Computed values

cubic CsSnCl3
functional: r²SCAN with spin-orbit coupling
spin splitting at the valence edge in r2SCAN: 0.000 meV
Rashba coefficient of the valence edge in r2SCAN: 0.00 eV Å
split-off energy of the conduction edge in r2SCAN: 0.505 eV
spin splitting at the conduction edge in r2SCAN: 0.000 meV
Rashba coefficient of the conduction edge in r2SCAN: 0.00 eV Å

Li2Ti2CO2 (R-3m)
functional: r²SCAN, harmonic
lowest optical phonon at Γ (negative if imaginary) by r2SCAN: 229 cm⁻¹
highest phonon at Γ without the LO shift by r2SCAN: 687 cm⁻¹
lowest phonon among the waves that double the cell (negative if imaginary) by r2SCAN: 89 cm⁻¹
most imaginary phonon (negative, or 0 if there is none) by r2SCAN: 0 cm⁻¹
top of the phonon spectrum by r2SCAN: 691 cm⁻¹
mean phonon frequency by r2SCAN: 429 cm⁻¹

ScZrF7 (P42nm)
functional: r²SCAN
energy above competing phases: 28 meV/atom

FeVO(PO4) (C2/c)
functional: r²SCAN+U
spin polarisation of a current along its best direction: 0.0 %
largest altermagnetic splitting: 0.00 eV
mean altermagnetic splitting: 0.000 eV
lead of the best altermagnetic order over the best other: -12.0 meV per magnetic atom

GaAl3P2As2 (P-4m2)
functional: PBEsol
lowest optical phonon at the zone centre (negative if imaginary): 80.70 cm⁻¹
mean lattice thermal conductivity at 300 K: 38.26 W/(m K)
lattice thermal conductivity across the c axis at 300 K: 41.97 W/(m K)
lattice thermal conductivity along the c axis at 300 K: 30.85 W/(m K)
mean lattice thermal conductivity at 300 K with a single isotope of each element: 38.79 W/(m K)

LaPtGa (P-62m)
functional: r²SCAN
energy of formation: -1.10 eV per atom

Li2EuSiO4 (P3121)
functional: r²SCAN
volume: 11.2 Å³ per atom

NbV2B6 (R-3m)
functional: MS2
density of states within about 0.4 eV of the Fermi level: 0.403 states/eV per atom

LiAgO (Cmme)
functional: r²SCAN
net moment: 0.00 μB per atom

ordered Si0.5Ge0.5 (P-6m2)
functional: PBEsol
volume: 21.2 Å³ per atom

PbO (Aem2)
functional: optB86b-vdW
density: 9.77 g/cm³
energy above competing phases: 21 meV/atom
experiment: PbO (phase not stated): density 9.53 g/cm³ (specific gravity; yellow lead oxide, sold as litharge)

RuOsSi2 (Fm-3m), wavelength: 633, thickness: 10
functional: PBEsol
mean absorption of a small sphere in water from 400 to 700 nm: 8.3 μm² per μm³
mean absorption of a small sphere in water from 700 to 1350 nm: 10.5 μm² per μm³
mean ε2 of the transitions between bands from 800 to 2500 nm: 6.0

Ru4GeSi3 (R3), +1.5% uniaxial strain along [0001]
functional: GW (G0W0 from PBE)
remark: doubtful: the step to a band edge, which was taken from another method's bands, may not hold here
calculated smallest direct gap: 0.342 eV

chalcopyrite ZnSnAs2 (I-42d)
functional: PET-OMAD-S (machine-learned potential)
bulk modulus: 58 GPa

RbCoCl3 (P63/mmc)
functional: r²SCAN+U+rVV10
volume: 24.8 Å³ per atom

GaTeCl (Pnnm)
functional: r²SCAN+rVV10
remark: without LO-TO splitting
top optical phonon: 369 cm⁻¹